GdWRu4Si3 (P4/nmm) by r²SCAN => cell volume V 277.7 Å³, number of atoms in the cell 18